First-principles data

Crystal; Space group; System; Functional; Result
TmOI; P4/nmm; temperature: 300; Boltzmann equation in r2SCAN+rVV10; "directionally averaged lattice thermal conductivity κ_L at 300 K from the r2SCAN phonon BTE 6.04 W/(m·K); minimum over directions of the lattice thermal conductivity κ_l at 300 K from r2SCAN Boltzmann transport 0.66 W/(m·K); maximum-to-minimum directional phonon thermal conductivity ratio at 300 K from vdW-corrected r²SCAN 13.2; mean relative phonon linewidth at 300 K (dispersion-corrected r2SCAN) 1.7 %; wave-like tunneling fraction of the lattice thermal conductivity at 300 K from the Boltzmann transport equation with r2SCAN 2 %"
KYO₂; R3̄m; temperature: 300, grain: 20; Boltzmann equation in r2SCAN; "directionally averaged lattice thermal conductivity κ_L at 300 K from the r2SCAN phonon BTE 8.85 W/(m·K); minimum over directions of the lattice thermal conductivity κ_l at 300 K from r2SCAN Boltzmann transport 4.64 W/(m·K); lattice thermal conductivity anisotropy ratio κ_max/κ_min at 300 K (BTE, r2SCAN) 2.36; mean relative spectral width of the phonon modes at 300 K from Boltzmann transport theory at the r²SCAN level 1.8 %; wave-like tunneling fraction of the lattice thermal conductivity at 300 K from the Boltzmann transport equation with r2SCAN 2 %; lattice contribution to the thermal conductivity κ_lat (300 K, 20 nm grains, r2SCAN) 4.4 W/(m·K)"
CuTh₅PO₉; P3̄m1; temperature: 300; Boltzmann equation in r2SCAN; "directionally averaged lattice thermal conductivity κ_L at 300 K from the r2SCAN phonon BTE 7.73 W/(m·K); mean relative phonon linewidth at 300 K (r2SCAN) 1.9 %; wave-like tunneling fraction of the lattice thermal conductivity at 300 K from the Boltzmann transport equation with r2SCAN 16 %"
Er₃GaS₆; Cmc2₁; temperature: 300; Boltzmann equation in r2SCAN; "directionally averaged lattice thermal conductivity κ_L at 300 K from the r2SCAN phonon BTE 3.18 W/(m·K); minimum over directions of the lattice thermal conductivity κ_l at 300 K from r2SCAN Boltzmann transport 2.57 W/(m·K); lattice thermal conductivity anisotropy ratio κ_max/κ_min at 300 K (BTE, r2SCAN) 1.38; mean relative phonon linewidth at 300 K (r2SCAN) 1.6 %; wave-like tunneling fraction of the lattice thermal conductivity at 300 K calculated with r2SCAN 7 %"